Calculated properties

In the lab, unstrained BaS (Fm-3m) shows a band gap of 4.0 eV. At the HSE06 level, rock-salt barium sulfide in Fm-3m, No. 225 (-0.5% biaxial strain in the (001) plane) shows a theoretical band gap of 3.07 eV. Measurements on SiC (F-43m) find a band gap of 2.3 eV (3C, indirect). At the GW (G0W0@PBE) level, 3C-SiC in F-43m shows a theoretical band gap of 2.22 eV. According to HSE06, NaAuCl2 in I4/mcm, No. 140 has a theoretical band gap of 2.91 eV. At the r2SCANh level, MgBe2H6 in Cm shows a theoretical band gap of 4.50 eV. At the LDA level, ScAlN2 in P4/mmm, No. 123 (+2.4% uniaxial strain along [110]) shows a theoretical band gap of 0.49 eV. According to r2SCAN, Ba2PtBi in Fm-3m, No. 225 has a theoretical band gap of 0.00 eV. According to HSE06@PBE, Ba3SrTe4 in Pm-3m, No. 221 has a theoretical band gap of 2.18 eV. At the r2SCAN level, Pb4Cu3TcO12 in R3, No. 146 shows a theoretical band gap of 0.00 eV. According to HSE06, GeBr2 in P-3m1 has a theoretical band gap of 2.95 eV. Experiment gives unstrained Ni3Si (Pm-3m) a band gap of 0 eV (metallic, no gap). According to PBE, Ni3Si in Pm-3m (+1.6% uniaxial strain along [111], other dimensions held) has a theoretical band gap of 0.00 eV. Experimentally, unstrained Y (α, P63/mmc) has a band gap of 0 eV (a metal, no gap). At the AM05 level, hcp Y in P63/mmc (+1.5% biaxial strain in the (0001) plane, other dimensions held) shows a theoretical band gap of 0.00 eV. At the HSE06 level, NaAgF4 in I4/mcm, No. 140 shows a theoretical band gap of 3.41 eV.